La₄TeS₃ [P6₃/mmc, hexagonal]; r²SCAN+rVV10; hull distance: 12 meV/atom; cohesive energy per atom: 5.88 eV/atom; electronic DOS g(EF): 0.35 per eV per atom; unrenormalized Sommerfeld coefficient γ0: 6.64 mJ/(mol K²); ρ: 5.93 g/cc; spin-orbit-corrected formation energy per atom: -2.296 eV/atom
InBaK₂As₂ [Pmc2₁, orthorhombic]; r²SCAN+rVV10; hull distance: 37 meV/atom; cohesive energy per atom: 2.92 eV/atom; electronic DOS g(EF): 0.22 per eV per atom; unrenormalized Sommerfeld coefficient γ0: 3.12 mJ/(mol K²); ρ: 4.15 g/cc
CoNi₃Se₈ [C2/m, monoclinic]; r²SCAN+rVV10; hull distance: 1 meV/atom; cohesive energy per atom: 3.79 eV/atom; electronic DOS g(EF): 0.28 per eV per atom; unrenormalized Sommerfeld coefficient γ0: 7.8 mJ/(mol K²); ρ: 6.64 g/cc
CoFe₁₅ [Pm3̄m, cubic]; DFT-r2SCAN; hull distance: 3 meV/atom; cohesive energy per atom: 4.70 eV/atom; electronic DOS g(EF): 0.70 per eV per atom; unrenormalized Sommerfeld coefficient γ0: 26.6 mJ/(mol K²); ρ: 8.00 g/cc
InCu₂Gd₂ [P4/mbm, tetragonal]; DFT-r2SCAN; hull distance: 0.0 meV/atom; cohesive energy per atom: 4.03 eV/atom; electronic DOS g(EF): 0.48 per eV per atom; unrenormalized Sommerfeld coefficient γ0: 5.70 mJ/(mol K²); ρ: 8.56 g/cc
BiRu₆Y₁₂ [Im3̄, cubic]; DFT-r2SCAN; hull distance: 69 meV/atom; cohesive energy per atom: 5.06 eV/atom; electronic DOS g(EF): 0.78 per eV per atom; unrenormalized Sommerfeld coefficient γ0: 35.0 mJ/(mol K²); ρ: 6.44 g/cc; spin-orbit-corrected formation energy per atom: -0.341 eV/atom
AlY₂La [P4/mmm, tetragonal]; DFT-r2SCAN; hull distance: 35 meV/atom; cohesive energy per atom: 4.16 eV/atom; electronic DOS g(EF): 0.64 per eV per atom; unrenormalized Sommerfeld coefficient γ0: 6.04 mJ/(mol K²); ρ: 4.85 g/cc
Al₉Fe₃Y₂ [Cmcm, orthorhombic]; DFT-r2SCAN; hull distance: 59 meV/atom; cohesive energy per atom: 4.26 eV/atom; electronic DOS g(EF): 0.48 per eV per atom; unrenormalized Sommerfeld coefficient γ0: 16.0 mJ/(mol K²); ρ: 4.30 g/cc
VHf₃Te₈ [R3̄m, rhombohedral]; r²SCAN+rVV10; hull distance: 52 meV/atom; cohesive energy per atom: 4.57 eV/atom; electronic DOS g(EF): 0.38 per eV per atom; unrenormalized Sommerfeld coefficient γ0: 10.8 mJ/(mol K²); ρ: 7.29 g/cc; spin-orbit-corrected formation energy per atom: -0.822 eV/atom
Pt₃Pd₂B₂ [C2/m, monoclinic]; DFT-r2SCAN; hull distance: 63 meV/atom; cohesive energy per atom: 5.59 eV/atom; electronic DOS g(EF): 0.35 per eV per atom; unrenormalized Sommerfeld coefficient γ0: 5.74 mJ/(mol K²); ρ: 14.95 g/cc; spin-orbit-corrected formation energy per atom: -0.193 eV/atom
Fe₅Si₂B [I4/mcm, tetragonal]; DFT-r2SCAN; hull distance: 46 meV/atom; cohesive energy per atom: 5.08 eV/atom; electronic DOS g(EF): 0.71 per eV per atom; unrenormalized Sommerfeld coefficient γ0: 13.28 mJ/(mol K²); ρ: 6.85 g/cc
Mg2Pt3In [Cmmm]; DFT-r2SCAN; hull distance: 7 meV/atom; cohesive energy per atom: 4.62 eV/atom; electronic DOS g(EF): 0.20 per eV per atom; unrenormalized Sommerfeld coefficient γ0: 2.76 mJ/(mol K²); ρ: 12.81 g/cc; spin-orbit-corrected formation energy per atom: -0.773 eV/atom
CrRb₃Cl₇ [P4/mbm, tetragonal]; r²SCAN+U+rVV10; hull distance: 80 meV/atom; electronic DOS g(EF): 0.82 per eV per atom; unrenormalized Sommerfeld coefficient γ0: 21.3 mJ/(mol K²); ρ: 2.99 g/cc
Nb₂Te₃S [P3m1, trigonal]; r²SCAN+rVV10; hull distance: 61 meV/atom; cohesive energy per atom: 4.71 eV/atom; electronic DOS g(EF): 0.48 per eV per atom; unrenormalized Sommerfeld coefficient γ0: 6.78 mJ/(mol K²); ρ: 6.49 g/cc; spin-orbit-corrected formation energy per atom: -0.686 eV/atom
Ga₂Cu [Fm3̄m, cubic]; DFT-r2SCAN; hull distance: 0.0 meV/atom; cohesive energy per atom: 3.29 eV/atom; electronic DOS g(EF): 0.29 per eV per atom; unrenormalized Sommerfeld coefficient γ0: 2.04 mJ/(mol K²); ρ: 7.09 g/cc
VSc₅N₆ [C2/m, monoclinic]; DFT-r2SCAN; hull distance: 36 meV/atom; cohesive energy per atom: 6.47 eV/atom; electronic DOS g(EF): 0.19 per eV per atom; unrenormalized Sommerfeld coefficient γ0: 5.4 mJ/(mol K²); ρ: 4.56 g/cc